Computed values

1. W₂Mo intermetallic in No. 164: EAM (force field) unit cell volume (3 atoms) 47.65 Å³, volume per atom 15.88 Å³
2. Ti₄Sn intermetallic in No. 11: r²SCAN unit cell volume 181.0 Å³, number of atoms in the cell 10
3. Cu2ZnSiS2Te2 in C2: r²SCAN conventional cell volume (Z = 2) 350.3 Å³
4. barium silver telluride (Ba₃Ag₂Te₄) in No. 8: r2SCAN+rVV10 unit cell volume 1309 Å³, number of formula units Z 4, volume per atom 36.35 Å³
5. cubic perovskite cesium magnesium fluoride: PET-MAD-S 1.6 (machine-learned potential) unit-cell volume 73.65 Å³, number of formula units Z 1
6. scandium carbide (Sc₃C₂) in No. 164: TM cell volume V (5 atoms) 81.42 Å³
7. Nb2NiSi2 in P4/mbm: r2SCAN-L conventional cell volume 143.9 Å³, number of atoms in the cell 10, volume per atom 14.39 Å³
8. tetragonal lead titanium oxide: GGA-PBE unit cell volume (Z = 1) 70.45 Å³, volume per atom 14.09 Å³
9. Y3PtO in Cmcm: r2SCAN+rVV10 unit cell volume 409.0 Å³, number of atoms in the cell 20
10. gallium aluminum phosphide (GaAlP₂) in No. 11: r²SCAN cell volume 165.8 Å³, number of formula units Z 2
11. Zn₃SSe₂ in No. 9: HSE cell volume V 529.0 Å³, number of formula units Z 4
12. Cd₂ZnS₂Te in No. 119: Stillinger-Weber (force field) unit-cell volume (12 atoms) 307.0 Å³
13. TiVCu2Ge4 in P4mm: r²SCAN cell volume (Z = 1) 115.1 Å³
14. sodium niobium selenide (Na₃NbSe₄) in No. 217: PET-OMat-S (machine-learned potential) unit-cell volume (16 atoms) 426.7 Å³, volume per atom 26.67 Å³
15. antimony(III) oxyfluoride (SbOF) in No. 166: r²SCAN unit cell volume (hexagonal axes, 18 atoms) 279.7 Å³
16. K₆(O₂)Br₄ in No. 167: r2SCAN+rVV10 unit cell volume (hexagonal axes) 2195 Å³, number of atoms in the cell 72